Simulation summary

ordered MoTe1.5S0.5 in P3m1 was studied in r2SCAN+rVV10, where its n(Mo 4d) per atom summed over filled states equals 5.4, its mean energy of the filled molybdenum 4d states measured from the valence band edge equals -2.86 eV, its n(Te 5s) per atom summed over filled states equals 1.8, its mean energy of the filled tellurium 5s states measured from the valence band edge equals -11.67 eV, its n(Te 5p) per atom summed over filled states equals 4.0 and its mean energy of the filled tellurium 5p states measured from the valence band edge equals -3.50 eV.

fcc lanthanum(III) hydride was studied in r2SCAN, where its n(La 5d) per atom summed over filled states equals 1.8, its mean energy of the filled lanthanum 5d states measured from the valence band edge equals -5.08 eV, its n(La 4f) per atom summed over filled states equals 0.2, its mean energy of the filled lanthanum 4f states measured from the valence band edge equals -3.69 eV, its n(H 1s) per atom summed over filled states equals 1.1 and its mean energy of the filled hydrogen 1s states measured from the valence band edge equals -4.87 eV.

the Mg-Au compound Mg6Au5 in Immm was studied in r2SCAN, where its n(Au 5d) per atom summed over filled states equals 9.8 and its Au 5d-band center vs. E_F (occupied states) equals -5.09 eV.

Rb4H2IBr in P2/m was studied in r2SCAN+rVV10, where its n(Br 4p) per atom summed over filled states equals 5.8 and its mean energy of the filled bromine 4p states measured from the valence band edge equals -1.92 eV.

Within r2SCAN, the Y-Sc-Pt compound YSc3Pt4 in P4/mmm is found to have a n(Y 4d) per atom summed over filled states of 2.2, an Y 4d-band center vs. E_F (occupied states) of -3.33 eV, a n(Sc 3d) per atom summed over filled states of 1.8, a Sc 3d-band center vs. E_F (occupied states) of -2.99 eV, a n(Pt 5d) per atom summed over filled states of 9.0 and a Pt 5d-band center vs. E_F (occupied states) of -3.73 eV.

NaZnInCl4 in P21/m was studied in r2SCAN+rVV10, where its n(Zn 3d) per atom summed over filled states equals 10, its mean energy of the filled zinc 3d states measured from the valence band edge equals -5.96 eV, its n(In 5s) per atom summed over filled states equals 1.9, its mean energy of the filled indium 5s states measured from the valence band edge equals -1.76 eV, its n(In 5p) per atom summed over filled states equals 0.7 and its n(Cl 3p) per atom summed over filled states equals 5.6.

La6Sn2SbSe3 in C2/m was studied in r2SCAN+rVV10, where its n(La 5d) per atom summed over filled states equals 2.0, its La 5d-band center vs. E_F (occupied states) equals -2.48 eV, its n(La 4f) per atom summed over filled states equals 0.1, its La 4f-band center vs. E_F (occupied states) equals -1.80 eV, its n(Sn 5s) per atom summed over filled states equals 1.3 and its Sn 5s-band center vs. E_F (occupied states) equals -6.68 eV.

RbC6O2Br4 in P212121 was studied in r2SCAN, where its n(Rb 4p) per atom summed over filled states equals 6.0, its mean energy of the filled rubidium 4p states measured from the valence band edge equals -10.31 eV, its n(C 2p) per atom summed over filled states equals 2.4, its mean energy of the filled carbon 2p states measured from the valence band edge equals -6.12 eV, its n(O 2p) per atom summed over filled states equals 4.7 and its mean energy of the filled oxygen 2p states measured from the valence band edge equals -4.06 eV.

calcium platinum telluride (Ca6PtTe2) in P-62m was studied in r2SCAN+rVV10, where its n(Pt 5d) per atom summed over filled states equals 9.4, its Pt 5d-band center vs. E_F (occupied states) equals -3.09 eV, its n(Te 5s) per atom summed over filled states equals 1.9, its Te 5s-band center vs. E_F (occupied states) equals -12.46 eV, its n(Te 5p) per atom summed over filled states equals 5.3 and its Te 5p-band center vs. E_F (occupied states) equals -4.15 eV.

Within r2SCAN+rVV10, cesium rubidium molybdenum selenide (CsRbMoSe4) in P2_1/m is found to have a n(Cs 5p) per atom summed over filled states of 6.0, a mean energy of the filled cesium 5p states measured from the valence band edge of -7.78 eV, a n(Rb 4p) per atom summed over filled states of 6.0, a mean energy of the filled rubidium 4p states measured from the valence band edge of -10.25 eV, a n(Mo 4d) per atom summed over filled states of 5.0 and a n(Se 4p) per atom summed over filled states of 4.6.

In3Sn2 in Immm was studied in r2SCAN, where its n(Sn 5p) per atom summed over filled states equals 2.3 and its Sn 5p-band center vs. E_F (occupied states) equals -3.10 eV.

Within r2SCAN, Pd7GeP2 in I4/mmm is found to have a n(Pd 4d) per atom summed over filled states of 9.2, a Pd 4d-band center vs. E_F (occupied states) of -3.63 eV, a n(Ge 4s) per atom summed over filled states of 1.5, a Ge 4s-band center vs. E_F (occupied states) of -8.88 eV, a n(Ge 4p) per atom summed over filled states of 2.6 and a Ge 4p-band center vs. E_F (occupied states) of -4.28 eV.

the Cu-Au-Ga compound Cu5AuGa2 in I4/mmm was studied in r2SCAN, where its n(Cu 3d) per atom summed over filled states equals 9.7, its Cu 3d-band center vs. E_F (occupied states) equals -3.27 eV, its n(Au 5d) per atom summed over filled states equals 9.6, its Au 5d-band center vs. E_F (occupied states) equals -5.76 eV, its n(Ga 4s) per atom summed over filled states equals 1.4 and its Ga 4s-band center vs. E_F (occupied states) equals -7.14 eV.

the Ti-Pt-Zn compound TiPtZn in Cmcm was studied in r2SCAN, where its n(Ti 3d) per atom summed over filled states equals 3.0, its Ti 3d-band center vs. E_F (occupied states) equals -2.32 eV, its n(Pt 5d) per atom summed over filled states equals 9.0, its Pt 5d-band center vs. E_F (occupied states) equals -4.20 eV, its n(Zn 3d) per atom summed over filled states equals 10 and its Zn 3d-band center vs. E_F (occupied states) equals -7.59 eV.

Within r2SCAN, strontium yttrium silver sulfide (SrYAgS3) in C2/m is found to have a n(Ag 4d) per atom summed over filled states of 9.8, a mean energy of the filled silver 4d states measured from the valence band edge of -3.52 eV, a n(Y 4d) per atom summed over filled states of 1.8, a n(S 3p) per atom summed over filled states of 5.0 and a mean energy of the filled sulfur 3p states measured from the valence band edge of -2.72 eV.

rubidium potassium vanadium oxide (RbK2VO4) in I-42m was studied in r2SCAN, where its n(O 2p) per atom summed over filled states equals 5.0 and its mean energy of the filled oxygen 2p states measured from the valence band edge equals -1.33 eV.

Within r2SCAN+rVV10, calcium mercury arsenide (Ca2HgAs2) in Cmc2_1 is found to have a n(Hg 5d) per atom summed over filled states of 9.9, a mean energy of the filled mercury 5d states measured from the valence band edge of -7.55 eV, a n(As 4s) per atom summed over filled states of 1.8, a mean energy of the filled arsenic 4s states measured from the valence band edge of -10.51 eV, a n(As 4p) per atom summed over filled states of 4.7 and a mean energy of the filled arsenic 4p states measured from the valence band edge of -2.06 eV.

Within r2SCAN, zirconium iron germanide (Zr2FeGe2) in P4/mbm is found to have a n(Ge 4p) per atom summed over filled states of 3.0 and a Ge 4p-band center vs. E_F (occupied states) of -3.48 eV.

Within r2SCAN, the Mg-Pd-Ga compound Mg4Pd7Ga6 in Im-3m is found to have a n(Pd 4d) per atom summed over filled states of 9.4, a Pd 4d-band center vs. E_F (occupied states) of -3.41 eV, a n(Ga 4s) per atom summed over filled states of 1.3, a Ga 4s-band center vs. E_F (occupied states) of -6.48 eV, a n(Ga 4p) per atom summed over filled states of 2.4 and a Ga 4p-band center vs. E_F (occupied states) of -3.13 eV.

Sc2RhGa3 in P63/mmc was studied in r2SCAN, where its n(Ga 4p) per atom summed over filled states equals 2.4 and its Ga 4p-band center vs. E_F (occupied states) equals -3.63 eV.

Within r2SCAN+rVV10, Ba4GeAs4 in P-43n is found to have a n(Ba 5p) per atom summed over filled states of 6.0, a mean energy of the filled barium 5p states measured from the valence band edge of -13.07 eV, a n(Ge 4s) per atom summed over filled states of 1.3, a mean energy of the filled germanium 4s states measured from the valence band edge of -8.98 eV, a n(Ge 4p) per atom summed over filled states of 2.6 and a n(As 4s) per atom summed over filled states of 1.7.

Ba4WN4I2 in P2_1 was studied in r2SCAN+rVV10, where its n(Ba 5p) per atom summed over filled states equals 6.0, its mean energy of the filled barium 5p states measured from the valence band edge equals -12.14 eV, its n(W 5d) per atom summed over filled states equals 4.0, its mean energy of the filled tungsten 5d states measured from the valence band edge equals -2.81 eV, its n(N 2p) per atom summed over filled states equals 4.4 and its mean energy of the filled nitrogen 2p states measured from the valence band edge equals -1.44 eV.

tetragonal lanthanum oxide chloride in P4/nmm was studied in r2SCAN, where its n(Cl 3p) per atom summed over filled states equals 5.4 and its mean energy of the filled chlorine 3p states measured from the valence band edge equals -1.81 eV.

Within r2SCAN, gadolinium orthotantalate (GdTaO4) in Cmc2_1 is found to have a n(Gd 5d) per atom summed over filled states of 1.1, a mean energy of the filled gadolinium 5d states measured from the valence band edge of -2.63 eV, a n(Gd 4f) per atom summed over filled states of 7.1, a mean energy of the filled gadolinium 4f states measured from the valence band edge of -2.52 eV, a n(Ta 5d) per atom summed over filled states of 2.3 and a mean energy of the filled tantalum 5d states measured from the valence band edge of -3.68 eV.

Rb2WBr2F4 in I4/mmm was studied in r2SCAN+U+rVV10, where its n(F 2p) per atom summed over filled states equals 5.6 and its mean energy of the filled fluorine 2p states measured from the valence band edge equals -4.77 eV.

Within r2SCAN+rVV10, silver selenogallate (AgGaSe2) in Pmn2_1 is found to have a n(Ag 4d) per atom summed over filled states of 9.8, an Ag 4d-band center vs. E_F (occupied states) of -3.93 eV, a n(Ga 4s) per atom summed over filled states of 1.1, a Ga 4s-band center vs. E_F (occupied states) of -8.31 eV, a n(Ga 4p) per atom summed over filled states of 1.7 and a n(Se 4p) per atom summed over filled states of 4.6.

barium yttrium indium oxide (BaYInO4) in P2_1/c was studied in r2SCAN, where its n(In 5p) per atom summed over filled states equals 0.8, its mean energy of the filled indium 5p states measured from the valence band edge equals -2.83 eV, its n(O 2p) per atom summed over filled states equals 5.1 and its mean energy of the filled oxygen 2p states measured from the valence band edge equals -1.53 eV.

Within r2SCAN, palladium tin telluride (Pd4SnTe) in Cmcm is found to have a n(Te 5s) per atom summed over filled states of 1.8, a Te 5s-band center vs. E_F (occupied states) of -12.30 eV, a n(Te 5p) per atom summed over filled states of 4.1 and a Te 5p-band center vs. E_F (occupied states) of -4.45 eV.

Within r2SCAN+U, lanthanum iron oxide (LaFeO3) in P4mm is found to have a n(O 2p) per atom summed over filled states of 5.0 and a mean energy of the filled oxygen 2p states measured from the valence band edge of -2.89 eV.

Within r2SCAN+rVV10, C7H3Br2NO5 in P2_1/c is found to have a n(C 2p) per atom summed over filled states of 2.4, a mean energy of the filled carbon 2p states measured from the valence band edge of -5.59 eV, a n(H 1s) per atom summed over filled states of 0.5, a mean energy of the filled hydrogen 1s states measured from the valence band edge of -7.49 eV, a n(O 2p) per atom summed over filled states of 4.5 and a mean energy of the filled oxygen 2p states measured from the valence band edge of -4.55 eV.

Within r2SCAN, calcium rhodium germanide (Ca2RhGe) in Amm2 is found to have a n(Rh 4d) per atom summed over filled states of 8.8, a Rh 4d-band center vs. E_F (occupied states) of -2.19 eV, a n(Ge 4s) per atom summed over filled states of 1.6, a Ge 4s-band center vs. E_F (occupied states) of -8.70 eV, a n(Ge 4p) per atom summed over filled states of 3.6 and a Ge 4p-band center vs. E_F (occupied states) of -2.53 eV.

Within r2SCAN+rVV10, Tl2CeGeS4 in P2/m is found to have a n(Tl 6s) per atom summed over filled states of 1.9, a mean energy of the filled thallium 6s states measured from the valence band edge of -4.55 eV, a n(Tl 6p) per atom summed over filled states of 0.9, a n(Ce 5d) per atom summed over filled states of 2.1, a n(Ce 4f) per atom summed over filled states of 1.0 and a mean energy of the filled cerium 4f states measured from the valence band edge of -1.41 eV.